First-principles data

double perovskite Sr2NiMoO6 (space group No. 87) / PBEsol+U (remark: not the ground state) / unit cell volume (20 atoms): 242.5 Å³ / volume per atom: 12.13 Å³
LiAs (space group P21/c) / DFT (LDA) / unit cell volume (Z = 8): 270.8 Å³
Cd4SeSPo2 (space group No. 42) / DFT-r2SCAN / unit cell volume: 1036 Å³ / number of formula units Z: 4
ordered CoPdGe0.5Si1.5 (space group No. 6) / SevenNet-l3i5 (machine-learned potential) / unit cell volume: 110.1 Å³ / number of atoms in the cell: 8
Cu3MnSe2S2 (space group No. 35) / DFT-PBEsol / unit cell volume: 316.3 Å³ / number of atoms in the cell: 16 / volume per atom: 19.77 Å³
KIr3O6 (space group Cmcm) / DFT-r2SCAN / unit cell volume: 625.2 Å³ / number of atoms in the cell: 40 / volume per atom: 15.63 Å³
ordered Ba0.5Sr0.5TiO3 (space group No. 123) / PET-MAD-S 1.6 (machine-learned potential) / unit cell volume (10 atoms): 123.3 Å³
TiTaWMo (space group No. 35) / DFT (LDA) / unit cell volume: 125.4 Å³ / number of formula units Z: 2